orthorhombic ZrMg2Se4 (Cmmm) / HSE06 hybrid DFT / theoretical minimum direct energy gap 1.53 eV / theoretical E_g^SOC 1.37 eV
rhombohedral AlFe8Y3 (R3m) / r2SCAN meta-GGA / average Bader volume of Y 14.7 Å³ / average Bader volume of Fe 16.2 Å³ / average Bader volume of Al 16.4 Å³
TmPtSb (F-43m), Sn on Sb's site, in the growth that favours it most / r²SCAN with HSE06 band edges (remark: Its formation energy is below zero at every Fermi level, so either the crystal takes up this defect in bulk, or a competing phase that would limit it isn't listed) / defect formation energy ΔH_D,q (q = 0, E_F = E_V) -0.18 eV / defect formation energy ΔH_D,q (q = -1, E_F = E_V) -0.17 eV
orthorhombic Cu5Pd6Mn (Cmmm) / r2SCAN meta-GGA / modulus of elasticity in shear 51.3 GPa / E 140 GPa / negative ratio of transverse to axial strain 0.36 / density 10.4 g/cm^3 / bulk modulus (K) 167 GPa / universal elastic anisotropy index 5.0
monoclinic RuCrB8 (P2_1/c) / r2SCAN meta-GGA / density 5.10 g/cm^3 / energy above the convex hull of competing phases 71 meV atom⁻¹ / energy of cohesion 6.09 eV/atom / density of states at the Fermi level 0.12 per eV per atom
monoclinic Ga2Ca3Ge4 (C2/m) / r2SCAN meta-GGA / number of electrons in occupied 4p states per Ge atom 3.3 / DOS-weighted average of E − E_F over occupied Ge 4p states -2.88 eV
C16 NiZr2 / r2SCAN meta-GGA / intraband plasma frequency Ω_p 3.1 eV / v_F,rms 0.25 ×10⁶ m/s / Allen–Dynes logarithmically averaged phonon energy 12 meV / Allen–Dynes root-mean-square phonon frequency ω_2 15 meV / electron-phonon coupling constant λ times mean square phonon energy 180 meV² / phonon energy at which the cumulative electron-phonon coupling λ(ω) reaches half its total 14 meV
monoclinic KFrSe5 (Cm) / r²SCAN+rVV10 / energy spacing of the two uppermost valence bands 0.29 eV
cubic SnV3N (Pm-3m) / LAK / volume per atom 13.3 Å3/atom
tetragonal Ga2PdSc3 (P4/mmm) / r2SCAN meta-GGA (remark: metallic, and in good metals electrons carry most of the heat) / bulk-to-shear modulus ratio 2.22 / longitudinal elastic wave velocity (v_l) 5.15 km s⁻¹ / sound velocity v_T (shear mode) 2.73 km s⁻¹ / mean sound velocity v_m 3.05 km s⁻¹ / Debye characteristic temperature 344 K / minimum lattice thermal conductivity 0.85 W/m·K
monoclinic Cu2Na2PoO6 (C2/m) / r2SCAN meta-GGA / magnitude of the Cu spin magnetic moment with spin-orbit coupling 0.64 μB
tetragonal Al4MnZnSe8 (P-4), evaluated at temperature T = 600 K / r²SCAN+rVV10 / median heat-carrier MFP 49 nm / median v_g (heat carriers) 2.3 km s⁻¹ / τ_median of heat-conducting phonons 18 ps
tetragonal Ga2CuPd6 (P4_2/mnm) / r2SCAN meta-GGA / number of electrons in occupied 4p states per Ga atom 2.1 / DOS-weighted average of E − E_F over occupied Ga 4p states -3.89 eV
monoclinic Na2KRbI4 (P2/m) / r²SCAN+rVV10 / average Bader volume of Rb 29.0 Å³ / average Bader volume of K 23.0 Å³ / average Bader volume of Na 10.6 Å³ / average Bader volume of I 59.4 Å³
trigonal Ti5Al2N8H2 (P-3m1) / r2SCAN meta-GGA / formation energy from the elements -1.54 eV/atom
Fm-3m Pt (110)/Pm-3m NiAl (110) interface / r²SCAN+rVV10 / interfacial work of separation 4.50 J/m² / shortest interatomic distance across the interface 2.57 Å / contact potential 0.538 eV
C16H12N6Pd (P21/c) / r²SCAN+rVV10 / electron effective mass for density of states calculations 2.7 m_0 / effective density of states in the conduction band at 300 K 1.1e+20 cm⁻³ / gap to the next-higher conduction band 0.00 eV / effective hole mass 20 m_0 / hole DOS mass m_dh 15 m_0 / effective density of states in the valence band at 300 K 1.4e+21 cm⁻³
AuCd-type IrMo, evaluated at temperature T = 300 K / r2SCAN meta-GGA / ω at 50% κ_ph accumulation 123 cm^-1 / ω at 90% κ_ph accumulation 172 cm^-1
MgZn5Se6 (R32) / HSE06 hybrid DFT / theoretical E_g^dir 1.608 eV / median energy of optical transitions 6.045 eV
monoclinic K5RbH6 (C2/m) / r2SCAN meta-GGA / formation energy from the elements -0.28 eV/atom
ZrCr5P3 (P21/m) / r2SCAN meta-GGA / highest spin moment in any atom-centred sphere 2.53 μB
Sc2Se (P4/nmm) / HSE03 (remark: without LO-TO splitting) / highest Γ-point phonon frequency 248 cm^-1
cubic Fe7Ti4Ge6 (Im-3m) / r2SCAN meta-GGA / K_0 126 GPa
orthorhombic GaLa2 (Pnma) / r2SCAN meta-GGA / mean atoms-in-molecules (AIM) charge on La 0.87 e / mean atoms-in-molecules (AIM) charge on Ga -1.74 e